Calculated properties

formula, space group, case, theory, "static refractive index (HSE06, independent-particle approximation)", "static birefringence Δn (HSE06, IPA)", experimental value
orthorhombic Ca3Ti2O7, "Cmcm, #63", wavelength: 589, "HSE06 with independent particles, at long wavelengths", 2.05, 0.048, "Ca3Ti2O7 (Cmc21): refractive index 2.22 (at 589 nm, in the basal plane)"